Calculated properties

## CuPd4Sn5Zr5 (Imm2, no. 44)
DFT-r2SCAN results
total magnetic moment per formula unit: 0.00 μB

## Cd4F7NO3 (C2/m, no. 12)
HSE06+D3 results
total magnetic moment per formula unit: 0.00 μB

## CoPSc2 (Amm2, no. 38)
DFT-r2SCAN results
total magnetic moment per formula unit: 0.00 μB

## KLaNiO3 (P4/mmm, no. 123)
r2SCAN+U results
remark: the magnetic order is undecided
total magnetic moment per formula unit: 0.00 μB